Simulation summary

- RhSbTe [P2₁3], temperature: 600, bands: hse06, carriers: electrons, doping: 19: strained cells' stresses (r2SCAN) AMSET input longitudinal modulus 210 GPa
- ZrGeTe₄ [Cmc2₁], temperature: 600, bands: hse06, carriers: electrons, doping: 19: strained cells' stresses (r2SCAN+rVV10) AMSET input longitudinal modulus 55 GPa
- inverse spinel magnesium indium oxide [Imma]: strained cells' stresses (r2SCAN) AMSET input longitudinal modulus 236 GPa
- Cu₂ZnSiSe₂S₂ [C2]: strained cells' stresses (r2SCAN) AMSET input longitudinal modulus 126 GPa